Computed values

Within r²SCAN and PBEsol+U, SnCrAgS<sub>3</sub> (Cmcm) is found to have an electronic permittivity of 13.6, an ionic permittivity of 8.57, a refractive index of 3.68, a birefringence of 0.256, a reflectance below the gap of 0.328 and an electronic polarisability of 24.4 Å³ per formula unit.

Within DFT-r2SCAN, UThRb<sub>2</sub>N<sub>4</sub> (P2/m) is found to have a formation energy of -1.17 eV per atom.

Ta4FeGa (P4/mcc) was studied in DFT-r2SCAN, where its nearest neighbours (Fe–Fe) equals 2.50 Å, its nearest neighbours (Ga–Ga) equals 2.50 Å and its nearest neighbours (Ta–Fe) equals 2.60 Å.

Al<sub>4</sub>ZnCu<sub>3</sub>La<sub>2</sub> (P-4m2) was studied in rMS-RPBEl, where its density of states within about 0.4 eV of the Fermi level equals 0.577 states/eV per atom.

Within DFT-r2SCAN, tricalcium tungstate (Ca<sub>3</sub>WO<sub>6</sub>) (R-3) (600 K) is found to have a lattice thermal conductivity of 3.4 W/(m K), an isotopically pure lattice thermal conductivity of 3.4 W/(m K), a lattice thermal conductivity in 100 nm grains of 2.6 W/(m K), a lattice thermal diffusivity of 1.2 mm²/s, an isochoric heat capacity of 2.78 MJ/(m³ K) and a heat capacity weighted anharmonic linewidth percent of frequency of 4.1.

Within r²SCAN+rVV10, NpCsS<sub>2</sub> (P6<sub>3</sub>/mmc) is found to have an energy above hull of 0.0 meV/atom, a cohesive energy of 4.89 eV/atom, a density of 5.93 g/cm³ and a formation energy with spin-orbit coupling of -1.883 eV/atom.

Within DFT-r2SCAN, spinel zinc rhodium oxide (temperature: 300) is found to have a lattice thermal conductivity along c at 300 K by the Boltzmann equation in r2SCAN of 52.62 W/(m K) and a ratio of the lattice thermal conductivity to the linear expansion at 300 K in r2SCAN of 10.22 MW/m.

Within DFT-HSE06, Sr<sub>2</sub>SiTe<sub>2</sub>Se<sub>2</sub> (P2<sub>1</sub>/m) is found to have a theoretical least direct gap of 1.98 eV, a theoretical band gap with spin-orbit coupling of 1.58 eV and a theoretical least direct gap with spin-orbit coupling of 1.89 eV.

AlGa<sub>2</sub>As<sub>3</sub> (I-4m2) (at a pressure of 0.5 GPa) was studied in DFT-r2SCAN, where its theoretical smallest direct gap equals 1.418 eV.

Within DFT-r2SCAN, SnGaSc<sub>2</sub> (P2<sub>1</sub>/m) is found to have an elastic constant (C11) of 161 GPa, an elastic constant (C12) of 38.6 GPa, an elastic constant (C13) of 50.5 GPa, an elastic constant (C22) of 146 GPa, an elastic constant (C23) of 54.7 GPa and an elastic constant (C33) of 126 GPa.

erbium nickelate (ErNiO<sub>3</sub>) (P2<sub>1</sub>/c) was studied in r²SCAN+U, where its shear modulus equals 92.0 GPa, its Young's modulus equals 239 GPa, its Poisson ratio equals 0.30, its density equals 8.77 g/cm³, its hydrostatic bulk modulus equals 200 GPa and its universal anisotropy index equals 0.19.

Within HSE06 with spin–orbit coupling, hole carriers in celestine (strontium sulfate) (Pnma) is found to have a Seebeck coefficient at 300 K (doping 1e+18 per cm³) of 718 μV/K, a Seebeck coefficient at 300 K (doping 1e+19 per cm³) of 520 μV/K, a Seebeck coefficient at 300 K (doping 1e+20 per cm³) of 322 μV/K and a Seebeck coefficient at 300 K (doping 1e+21 per cm³) of 137 μV/K.

Within r²SCAN+U+rVV10, RhCoRbCl<sub>6</sub> (C2) is found to have a theoretical least direct gap of 2.27 eV.

In<sub>2</sub>SiTe<sub>6</sub> (Cm) was studied in r²SCAN+rVV10, where its net magnetic moment equals 0.00 μB per atom.

Within DFT-r2SCAN, indium vanadate (InVO<sub>4</sub>) (I4<sub>1</sub>/a) (applied [100]–[001] shear of +3%) (remark: doubtful) is found to have a hole mass (harmonic mean over directions) of 1.893 m_e.

Within HSE06 with spin–orbit coupling, RhNiAs (P4/nmm) is found to have a undoped Seebeck coefficient (a, 300 K) of -6 μV/K, a undoped Seebeck coefficient (a, 600 K) of -12 μV/K, a undoped Seebeck coefficient (a, 900 K) of -17 μV/K, a undoped Seebeck coefficient (c, 300 K) of -4 μV/K, a undoped Seebeck coefficient (c, 600 K) of -7 μV/K and a undoped Seebeck coefficient (c, 900 K) of -11 μV/K.